Computed values

intermetallic LuPd2Cd [No. 225] was studied in r2SCAN, where its magnetic moment equals 0.0 μB per atom.
intermetallic NbRe2 [No. 164] was studied in r2SCAN, where its magnetic moment equals 0.0 μB per atom.
Na3Cu3O2S [No. 166] was studied in r2SCAN, where its magnetic moment equals 0.0 μB per atom.
Within vdW-DF-cx, the palladium telluride Pd2Te [No. 63] is found to have a magnetic moment of 0.0 μB per atom.
the silver manganese oxide Ag2MnO2 [No. 12] was studied in r2SCAN+rVV10, where its magnetic moment equals 0.0 μB per atom.
Within PBE, the manganese nickel phosphide MnNiP [No. 216] is found to have a magnetic moment of 1.3 μB per atom.
Within r2SCAN+rVV10, the thallium nickel sulfide TlNi2S3 [No. 63] is found to have a magnetic moment of 0.0 μB per atom.
Within r2SCAN, La2SiI [No. 194] is found to have a magnetic moment of 0.0 μB per atom.
Within r2SCAN, Fe8CH [No. 71] is found to have a magnetic moment of 2.0 μB per atom.
TlLa2F7 [Immm] was studied in r2SCAN, where its magnetic moment equals 0.0 μB per atom.